Simulation summary

r2SCAN predicts that PdIr₂Co [#166] has a states at the Fermi level of 1.22 per eV per atom.
r²SCAN+rVV10 predicts that orthorhombic black P has a states at the Fermi level of 0.004 per eV per atom.
r2SCAN predicts that NiFe₅Ta₆ [#71] has a states at the Fermi level of 0.64 per eV per atom.
r2SCAN gives Pt₂Mg [#12] a states at the Fermi level of 0.52 per eV per atom.
r2SCAN predicts that CaAg2Ga3 [P6/mmm] has a states at the Fermi level of 0.27 per eV per atom.
r2SCAN gives Sr3Pd3Ga8 [C2/m] a states at the Fermi level of 0.31 per eV per atom.
r2SCAN predicts that SnNi₂Mg₆ [#71] has a states at the Fermi level of 0.41 per eV per atom.
r2SCAN predicts that In₄Ag₂La₃ [#12] has a states at the Fermi level of 0.52 per eV per atom.
r2SCAN predicts that Zn₆BaGe₂ [#123] has a states at the Fermi level of 0.22 per eV per atom.
r2SCAN gives PdIr [#59] a states at the Fermi level of 1.12 per eV per atom.
r2SCAN gives Ni₂GdCaP₂ [#194] a states at the Fermi level of 0.34 per eV per atom.
r2SCAN predicts that Ga₂Ni₆Gd₃ [#229] has a states at the Fermi level of 0.37 per eV per atom.